crystal  symmetry  theory  remark  Pugh's ductility index (B/G)  longitudinal acoustic velocity [km s⁻¹]  shear sound velocity [km s⁻¹]  average sound speed v$_{avg}$ [km s⁻¹]  Debye temperature θ$_{D}$ [K]  κ$_{min}$ [W m-1 K-1]
copper trifluoride  P6$_{3}$22  r2SCAN  -  1.70  5.95  3.42  3.80  517  1.5
PdPt$_{12}$In$_{3}$  P4/mmm  r2SCAN  metallic, and in good metals electrons carry most of the heat  3.70  4.11  1.83  2.07  245  0.68
Pr$_{2}$B$_{5}$  C2/c  r2SCAN  metallic, and in good metals electrons carry most of the heat  1.65  6.07  3.51  3.90  482  1.3
ordered Sr$_{0.5}$Ca$_{0.5}$Ga$_{2}$O$_{4}$  Imm2  r2SCAN  -  2.18  5.63  3.00  3.36  420  1.1
Ni$_{6}$O$_{7}$  P-1  r2SCAN+U  -  1.90  6.95  3.86  4.30  604  1.8
La$_{4}$Mn$_{3}$TiO$_{12}$  P-1  r2SCAN+U  -  2.29  6.15  3.23  3.62  464  1.3
Ag$_{2}$ScAlO$_{4}$  P-3m1  r2SCAN  -  3.28  5.99  2.79  3.14  404  1.2
Y$_{3}$ZrAs$_{4}$  Cmmm  r2SCAN  metallic, and in good metals electrons carry most of the heat  1.46  5.50  3.29  3.64  379  0.82